Calculated properties

| Crystal | Space group | Functional | Mean energy for a set of vacant lattice sites [eV] |
|---|---|---|---|
| In2AcSr | #225 | r2SCAN meta-GGA | 0.88 |